{"formula": "bilayer with molybdenum sulfide selenide on top of palladium diselenide", "xc": "r2SCAN+rVV10 with HSE06 band edges", "remark": "this method failed a lab check: barrier for holes", "valence band discontinuity ΔE_v (positive if higher in the bottom layer) [eV]": 0.290}
{"formula": "polar orthorhombic hafnium oxide", "case": "vacancy-assisted diffusion of substitutional S on O sites, q=0", "xc": "RPA+ on HSE06's orbitals", "remark": "At the highest saddle the closed shell isn't the lowest electronic state; In earlier runs, with structures that HSE06 relaxed itself, its barrier was 2.83 eV, so r2SCAN's may not suit this or the later methods; this method missed its lab check", "ΔE_m ([1 0 0] direction) [eV]": 2.97}